Computed values

Within r2SCAN meta-GGA, YAG (Y3Al5O12) (Ia-3d) is found to have a conventional cell volume of 1733 Å³, a number of formula units Z of 8 and a volume per atom of 10.83 Å³.

Within r2SCAN meta-GGA, Co16SnSi15 (R3) is found to have a unit-cell volume (hexagonal axes, 96 atoms) of 1040 Å³.

rutile CrO$_{2}$ was studied in DFT (PBE), where its unit cell volume (Z = 2) equals 57.72 Å³.

Within GFN1-xTB (tight binding), In$_{2}$PAs (R$\bar{3}$m, No. 166) is found to have a conventional cell volume (hexagonal axes) of 235.5 Å³ and a number of formula units Z of 3.

Within DFT (PBEsol), RuCoNiGe$_{6}$ (P3m1, No. 156) is found to have a unit-cell volume of 139.1 Å³ and a number of atoms in the cell of 9.

SiGa (Fm$\bar{3}$m, No. 225) was studied in SevenNet-0 (machine-learned potential), where its cell volume (8 atoms) equals 140.8 Å³ and its volume per atom equals 17.60 Å³.

HfGaSb (P4/nmm) was studied in r²SCAN+rVV10, where its conventional cell volume (6 atoms) equals 125.9 Å³ and its volume per atom equals 20.99 Å³.

Within r²SCAN+rVV10, C$_{10}$H$_{10}$Cd$_{2}$N$_{4}$O$_{10}$ (P2$_{1}$/c, No. 14) is found to have a unit cell volume of 701.3 Å³, a number of atoms in the cell of 72 and a volume per atom of 9.740 Å³.